DFT results

Calculations on MnBSi (P21/m, no. 11) with r2SCAN meta-GGA yield a cell volume of 58.71 Å³ and a number of atoms in the cell of 6.
With MACE-MPA-0 (machine-learned potential), we obtain for Cu4In2SnSb (Pm, no. 6) a conventional cell volume of 149.3 Å³ and a number of atoms in the cell of 8.